compound	symmetry	system	functional	remark	isotropic aggregate V_S [km s⁻¹]	θ_D^el [K]
monoclinic HfTi2Fe2OsAl6	Cm, no. 8	-	MACE-MPA-0 (machine-learned potential)	-	2.490	342.9
tetragonal Mg2GdAg	I4/mmm, no. 139	-	DFT (PBEsol)	-	1.869	224.6
tetragonal NbIr3Ga2	P4/mmm, no. 123	at 5 GPa	HSE06 hybrid DFT	doubtful	2.865	394.7
monoclinic Zn3STeSe	Cc, no. 9	-	PET-OMAD-S (machine-learned potential)	-	2.310	270.3
triclinic ZnScTlSSe3	P1, no. 1	-	DFT (PBEsol)	-	1.460	164.0
monoclinic MnHgCl2	C2/m, no. 12	-	HSE06 hybrid DFT	doubtful: it relaxed to a cell whose proportions differ from the given one's by over 8%	0.922	96.56
monoclinic Cd5PbSe6	C2/m, no. 12	-	r2SCAN meta-GGA	-	2.044	235.8